Computed values

film of cubic RuAl(100) on orthorhombic PbCl2(101), coincidence cell 2 by r2SCAN+rVV10 → closest atomic contact across the interface 2.38 Å, interface dipole barrier -0.208 eV
infinite-layer LaNiO2 by r2SCAN+U → r.m.s. amplitude of thermal vibration of La along the c-axis at T = 298 K 0.066 Å, √⟨u_⊥c²⟩ of La at 298 K 0.081 Å, r.m.s. amplitude of thermal vibration of Ni along the c-axis at T = 298 K 0.101 Å, √⟨u_⊥c²⟩ of Ni at 298 K 0.062 Å, r.m.s. amplitude of thermal vibration of O along the c-axis at T = 298 K 0.101 Å, √⟨u_⊥c²⟩ of O at 298 K 0.080 Å
Hf2ZrGa3Al6 (Fmmm) by HISS+SOC → calculated electronic band gap 0.0 eV
Cu3NbTe2S2 (Cmm2) by DFT (r2SCAN) → rms vibrational amplitude of copper along a single axis at T = 298 K 0.118 Å, rms vibrational amplitude of niobium along a single axis at T = 298 K 0.080 Å, rms vibrational amplitude of tellurium along a single axis at T = 298 K 0.100 Å, rms vibrational amplitude of sulfur along a single axis at T = 298 K 0.099 Å